Simulation summary

formula	symmetry	system	method	remark	result	experiment
Cr2Mn3Al	P4/mmm	+0.75% biaxial strain in the (100) plane	r2SCAN	-	lattice constant c 8.588 Å; density 7.239 g/cm³; mean distance to the nearest neighbour 2.402 Å; shortest distance from Mn to its first shell of neighbours 2.352 Å; longest distance from Mn to its first shell of neighbours 2.828 Å; strain normal to the (100) plane -0.443 %	-
Ru3RhSn8	P422	ε_biax = +2% in the (100) plane	PBEsol	-	lattice constant c 5.807 Å; density 9.499 g/cm³; mean distance to the nearest neighbour 2.780 Å; shortest distance from Sn to its first shell of neighbours 2.770 Å; longest distance from Sn to its first shell of neighbours 3.628 Å; strain normal to the (100) plane -1.448 %	-
shandite Co3Sn2S2	-	ε_biax = -1% in the (10-10) plane	PBEsol	-	lattice constant c 12.85 Å; density 7.667 g/cm³; mean distance to the nearest neighbour 2.271 Å; shortest distance from Sn to its first shell of neighbours 2.619 Å; longest distance from Sn to its first shell of neighbours 2.795 Å; strain normal to the (10-10) plane 0.801 %	unstrained Co3Sn2S2 (rhombohedral, R-3m): a = 5.369, c = 13.175 Å (298 K), density = 7.25 g/cm³ (298 K, calculated from X-ray cell)
MgZnO2	P4/nmm	uniaxial strain ε = -1.5% along [100]	r2SCAN	-	lattice constant c 8.527 Å; density 5.343 g/cm³; mean distance to the nearest neighbour 2.104 Å; shortest distance from O to its first shell of neighbours 2.103 Å; longest distance from O to its first shell of neighbours 2.163 Å; mean transverse strain 0.381 %	-
CNH6F	R3m	-	HSE06+D3	doubtful: two programs disagree under rVV10	lattice constant c 13.34 Å	-
MgSc2GeN4	I-42m	uniaxial strain ε = -0.5% along [100]	HSE06	-	lattice constant c 9.217 Å; density 3.830 g/cm³; mean distance to the nearest neighbour 1.966 Å; shortest distance from Ge to its first shell of neighbours 1.882 Å; longest distance from Ge to its first shell of neighbours 1.882 Å; mean transverse strain 0.204 %	-
FrAgSnF6	P312	-	HSE06	doubtful: two programs disagree under PBEsol	lattice constant c 6.314 Å	-
Mg4Ag5Bi	P4/mmm	-	r2SCAN	doubtful: the k-mesh, or the interpolation on it, may be too coarse	lattice constant c 17.03 Å	-
TiNbZn2	P4/mmm	uniaxial strain ε = -2% along [100]	r2SCAN	-	lattice constant c 3.937 Å; density 7.331 g/cm³; mean distance to the nearest neighbour 2.771 Å; shortest distance from Ti to its first shell of neighbours 2.771 Å; longest distance from Ti to its first shell of neighbours 2.808 Å; mean transverse strain 0.720 %	-
Mg2ZnN2	I4/mmm	uniaxial strain ε = +2% along [100]	r2SCAN	-	lattice constant c 12.13 Å; density 3.916 g/cm³; mean distance to the nearest neighbour 1.954 Å; shortest distance from Zn to its first shell of neighbours 1.832 Å; longest distance from Zn to its first shell of neighbours 1.832 Å; mean transverse strain -0.140 %	-